First-principles data

MnTiF6 (manganese(II) hexafluorotitanate) (No. 225) by r2SCAN+U -> electron effective mass 26.00 m_e